Simulation summary

Compound  Space group  Theory  Result
Al$_6$MoNb  C2/m, no. 12  PET-OMat-S (machine-learned potential)  cell volume (16 atoms) 249.2 Å³
Ba6HfO8  Fm-3m  DFT-HSE06  volume of the conventional unit cell (60 atoms) 1239 Å³
body-centered cubic vanadium  -  DFT-PBEsol  volume of the conventional unit cell (2 atoms) 25.92 Å³; volume per atom 12.96 Å³
Mn$_3$NiO$_{12}$Y$_4$  P$\bar{1}$, no. 2  r2SCAN+U  unit cell volume 221.8 Å³; number of formula units Z 1; volume per atom 11.09 Å³